Calculated properties

PdAg2Zn4 (P2/m) was studied in r2SCAN meta-GGA, where its intraband plasma frequency equals 7.27 eV, its root mean square (RMS) electron velocity on the Fermi surface equals 10.3 ×10⁵ m/s, its ρ_0λ product equals 10.1 ×10⁻¹⁶ Ω m², its minimum unscreened plasma frequency equals 6.78 eV, its maximum plasma frequency equals 7.97 eV and its resistivity–mean free path product along the best axis equals 8.80 ×10⁻¹⁶ Ω m².
Within r2SCAN+rVV10, the (100) facet of In6Se7 (P21/m) (terminated by InSe over Se) is found to have an out-of-plane displacement of outer selenium atoms (positive away from the slab centre) of 0.38 angstrom and an out-of-plane displacement of outer indium atoms (positive away from the slab centre) of 0.02 angstrom.
N on Te's site in CsHoCdTe3 (Cmcm) (site 8f at 0 0.38 0.54) was studied in r2SCAN+rVV10 with HSE06 band edges (remark: 4f levels left out), where its (+/-) defect level above the top of the valence band equals 0.29 eV and its (+/-) defect level below the bottom of the conduction band equals 1.91 eV.
Within r2SCAN meta-GGA, RbNdTa2O6 (P1) (remark: 4f moments left out; the magnetic order is undecided) is found to have a magnetization M of 0.01 Bohr magnetons per atom.
Within DFT-LDA, MnRhPd6 (P4/mmm) (remark: doubtful) is found to have a calculated electronic band gap of 0.00 eV.
LiLa2NbO6 (P21/c) (+2.4% biaxial strain in the (001) plane, other dimensions held) was studied in SevenNet-0 (machine-learned potential), where its strain energy per atom equals 9.933 meV/atom and its mean in-plane stress σ_∥ (positive = tensile) equals 4.665 GPa.
Within r2SCAN meta-GGA, BaRhIn2 (Cmcm) is found to have an rms displacement of Ba along the a axis at 298 K of 0.119 angstrom, a root-mean-square displacement of barium atoms along b at 298 K of 0.106 angstrom, an rms displacement of Ba along c at 298 K of 0.110 angstrom, an rms displacement of Rh along the a axis at 298 K of 0.101 angstrom, a root-mean-square displacement of rhodium atoms along b at 298 K of 0.115 angstrom and an rms displacement of Rh along c at 298 K of 0.098 angstrom.
Within r2SCAN shifted to the HSE06 gap, BaLaGaO4 (P212121) is found to have a refractive index for 589 nm light polarised parallel to the a-axis of 1.97, a RI at 589 nm (along b) of 2.00 and a c-axis refractive index at 589 nm of 1.99.
Within r2SCAN+rVV10, Rb3HIBr (C2/m) is found to have a b-axis hole mass m_h,b of 0.79 m₀ and a hole effective mass along the c axis of 4.3 m₀.
Within r2SCAN + spin-orbit coupling, electrons in Sr2Ti3O8 (C2/m) is found to have a Seebeck coefficient (1e+18 cm⁻³ doping, 600 K) of -780 μV/K, a Seebeck coefficient (1e+19 cm⁻³ doping, 600 K) of -582 μV/K, a Seebeck coefficient (1e+20 cm⁻³ doping, 600 K) of -384 μV/K and a Seebeck coefficient (1e+21 cm⁻³ doping, 600 K) of -191 μV/K.
BaPt2Ga (R-3m) was studied in r2SCAN meta-GGA, where its bare intraband plasma frequency ħω_p equals 4.90 eV, its unscreened plasma energy (minimum over polarisation directions) equals 2.26 eV, its lowest plasmon energy ħω_pl equals 10.49 eV, its quasi-static Q_LSPR (−ε_1/ε_2) at 633 nm equals 0.44, its α_s (opaque sample) equals 41 % and its visible light transmission (VLT) through a 10 nm film equals 41 %.
Ag2CdMg3Ga2S8 (P1) (at 8 GPa) was studied in PET-OMAD-S (machine-learned potential), where its mean atomic volume equals 19.7 Å³ per atom.
BaIn3Sn2 (C2/m) was studied in r2SCAN meta-GGA, where its mean Ba Bader volume equals 30.3 Å^3, its mean In Bader volume equals 28.4 Å^3 and its mean Sn Bader volume equals 35.7 Å^3.
An aluminum atom occupying a magnesium lattice site (AlMg) in LiMg4Os2H13 (P63/mmc) (site 4e at 0 0 0.15, in equilibrium with the phases into which the crystal would decompose) was studied in r2SCAN with HSE06 band edges (remark: further charges may be stable), where its E_f(q = +1, E_F = E_VBM) equals -0.82 eV.
Within r2SCAN meta-GGA, CoRuAl2 (Fm-3m) is found to have a nearest-neighbour Co–Al distance of 2.53 angstrom and a nearest-neighbour Ru–Al distance of 2.53 angstrom.
Ca4Mg4O(PO4)4F3 (C2) was studied in r2SCAN meta-GGA, where its μ_0M equals 0.032 T.
CuSnPTe (R3m) was studied in HSE06 hybrid DFT, where its lowest zone-centre optic mode frequency (negative when imaginary) equals 44.36 1/cm.
Tb3CrSe6 (Pnnm) was studied in r2SCAN shifted to the HSE06 gap (remark: 4f levels left out), where its calculated blueshift of the absorption onset from the bandgap equals 0.63 eV, its absorption threshold for vertical transitions at α = 10 μm⁻¹ equals 2.16 eV, its direct optical absorption coefficient α at λ = 589 nm equals 9.1 per μm and its ideal PCE at 0.5 μm absorber thickness (direct transitions only) equals 15.3 %.
Within HSE06 hybrid DFT, LiBa2OsN4 (P21/m) is found to have a calculated electronic band gap of 0.47 eV.
ilmenite-type sodium metaniobate was studied in r2SCAN+D3(BJ)-ATM, where its average ε_∞ equals 3.765, its long-wavelength refractive index n_∞ averaged over polarisation directions equals 1.940 and its birefringence (n_e − n_o) equals -0.385.
Within HSE06 hybrid DFT, Ca2TiPtO6 (I4/m) is found to have a mass density of 6.152 g/cm^3, an average nearest-neighbor distance of 2.033 angstrom, a unit-cell edge length a of 5.388 angstrom, a c-axis length of 7.794 angstrom and a mean bond length at the Ca site for 12-fold coordination of 2.729 angstrom.
Within r2SCAN+rVV10, TlAmBr3 (Cmcm) is found to have a hole effective density of states (Nv) at 300 K of 6.9e+20 cm^-3 and a splitting between the top valence band and the next same-spin band of 0.00 eV.
Within r2SCAN+rVV10, PbBi2Se4 (R-3m) is found to have a nearest-neighbour Bi–Se distance of 2.86 angstrom and a nearest-neighbour Pb–Se distance of 3.04 angstrom.
Within r2SCAN+U+rVV10, In2Cr3F8 (P-1) is found to have a calculated minimum direct band gap of 1.67 eV.